Computed values

| Compound | Space group | Functional | Result | experiment |
|---|---|---|---|---|
| In2ZnIr | P6_3/mmc | HSE06 | DOS within ~0.2 eV of EF 0.187 states/eV per atom | - |
| cubic YOF | F-43m | r2SCAN | largest component of the Pockels tensor 7.74 pm/V; max. electro-optic FOM (n³r) 47.1 pm/V; highest n³r normalized by the relative permittivity in the field direction 3.52 pm/V; refractive index 1.826 | YOF (orthorhombic): refractive index = 1.76 (at 589 nm) |
| CrV2Ti2 | Fmmm | HSE06 | average volume per atom 14 Å3/atom | - |
| Sc8GeTe3 | Pm | r2SCAN | magnetic moment 0.0 Bohr magnetons per atom | - |
| CrV2O5 | Cc | r2SCAN+U | bulk elastic modulus 214 GPa | - |
| Tc3Se4I | P2_1/c | r2SCAN+rVV10 | conduction-band effective mass 1.70 m0 | - |
| Zn3Sc3O(111) slab | Fd-3m | r2SCAN | surface energy per unit area 1.5 J m⁻² | - |
| NbW3 | Pm-3n | G0W0@r2SCAN | G0W0 quasiparticle lifetime of electrons 2 eV above the Fermi level 12.1 fs; G₀W₀ IMFP for 2 eV electrons 4.7 nm; G₀W₀ IMFP for 5 eV electrons 0.8 nm; G0W0 quasiparticle lifetime of holes 2 eV below the Fermi level 6.7 fs; hole λ_inel (2 eV, G₀W₀) 1.6 nm | - |